crystal  symmetry  method  superconducting energy gap [meV]  relative variation of the superconducting energy gap Δ [%]  superconducting London penetration depth [nm]  superconducting coherence length [nm]  phonon-enhanced Sommerfeld coefficient [mJ/(K² mol of formula units)]  total density of states at E_F (spin up + spin down) [per eV per atom]
TaV2 Laves phase  Fd-3m, #227  PBEsol with spin–orbit coupling  0.78  40  78  31  18  1.54